[r²SCAN] Mg2Rh2Ge (Immm, no. 71): ratio of absorption cross-section to particle volume for a small sphere suspended in water at wavelengths of 400 to 700 nm = 22 μm²/μm³, ratio of absorption cross-section to particle volume for a small sphere suspended in water at wavelengths of 700 to 1350 nm = 7.9 μm²/μm³
[r2SCAN+rVV10] BaRhPdBi2 (P2_1/m, no. 11): average Ba Bader charge = 1.27 e, average Rh Bader charge = -0.75 e, average Pd Bader charge = -0.55 e, average Bi Bader charge = 0.02 e
[r2SCAN+rVV10] Cu2WS4/WSTe vdW heterojunction: E_bind = 14.9 meV/Å², separation between the two sheets = 3.50 Å, interface dipole Δ = 0.102 eV
[r2SCAN+rVV10] Ge(NH3)2F4 (P2_1/c, no. 14): electron effective mass mn* (density of states) = 0.55 m0, Nc at 300 K = 1e+19 cm⁻³, energy distance from the lowest conduction band to the next = 1.63 eV, hole effective mass mh* = 6.0 m0, valence-band density-of-states effective mass = 7.5 m0, Nv at 300 K = 5.2e+20 cm⁻³
[r2SCAN+SOC] LiCa2SiN3 (P2_1/c, no. 14), hole carriers: maximum power factor divided by relaxation time at 300 K = 16 ×10¹⁰ W/(m K² s), maximum power factor divided by relaxation time at 600 K = 16 ×10¹⁰ W/(m K² s), maximum power factor divided by relaxation time at 900 K = 15 ×10¹⁰ W/(m K² s)
[r2SCAN+rVV10] Fm-3m Au(110) on P42/mnm RuIn3(101): shortest nearest-neighbor distance across the interface = 2.74 Å, interface dipole Δ = 0.858 eV
[r2SCAN+rVV10 with HSE06 band edges] γ-Sr2GeSe4, point defect N(Se), site 4b, x/a = 0.25, y/b = 0.08, z/c = 0.81: no-phonon line energy for electron trapping by the defect in charge state 0 = 1.86 eV, lattice relaxation energy for electron capture by the 0 charge state = 0.57 eV, mean energy of the phonons coupled to electron capture by a center of charge 0 = 25 meV, Huang–Rhys factor (lower bound) for electron capture in the 0 charge state = 22.5, classical barrier for electron capture by multiphonon emission at a center of charge 0 = 0.74 eV, PL band maximum ħω_max for radiative capture of a CBM electron in charge state 0 = 1.29 eV
[r²SCAN] EuAlB3O7 (Cmme, no. 67): principal component of the electric field gradient at the europium site = 21.2 ×10²¹ V/m², ηQ(Eu) = 0.54, modulus of the europium nuclear quadrupole coupling e²Qq/h = 462 MHz, highest-frequency Eu NQR line = 132 MHz, principal component of the electric field gradient at the aluminum site = -4.13 ×10²¹ V/m², ηQ(Al) = 0.44
[PBEsol] Na2HfBr6 (C2/m): atomic volume = 30.3 Å³/atom
[r²SCAN] Mg3Rh2Pd (P4/mmm, no. 123): reflectance at 450 nm = 53 %, reflectance at 550 nm = 62 %, reflectance at 633 nm = 63 %, reflectance at 650 nm = 62 %
[r²SCAN] KP3O8 (P-3): ΔE(VB1–VB2) = 0.00 eV
[r2SCAN+SOC] Ca3InAs2N (Immm, no. 71), n-type conduction (remark: The undoped crystal's own electrons and holes change the coefficient by 10 μV/K or more up to 10¹⁸ per cm³ at 300 K, up to 10¹⁹ at 600 K and up to 10²⁰ at 900 K, and the second set's often at heavier doping and lower temperature too. Those values hang on the gap, and on giving electrons and holes the same relaxation time. r2SCAN usually makes a gap too narrow. HSE06 gives these bands a gap of 0.02 eV): S (600 K, doping 1e+18 cm⁻³) = -98 μV/K, S (600 K, doping 1e+19 cm⁻³) = -124 μV/K, S (600 K, doping 1e+20 cm⁻³) = -114 μV/K
[HSE06] LiTaIrGa (F-43m): theoretical band gap = 1.45 eV
[r²SCAN] Nb2V3Rh (P6_3/mmc, no. 194): ρ × λ (worst axis) = 20.9 ×10⁻¹⁶ Ω m²
[r2SCAN+rVV10] Sn4HgSeTe4 (I4mm): density of states N(E) averaged over approximately EF ± 0.2 eV = 0.256 states/eV per atom
[r²SCAN] La2ZnZrO6 (R-3, no. 148): n(La 5d) per atom summed over filled states = 1.2, occupied La 5d band center relative to the valence band maximum = -2.63 eV, n(La 4f) per atom summed over filled states = 0.2, occupied La 4f band center relative to the valence band maximum = -1.78 eV, n(Zn 3d) per atom summed over filled states = 9.9, occupied Zn 3d band center relative to the valence band maximum = -4.08 eV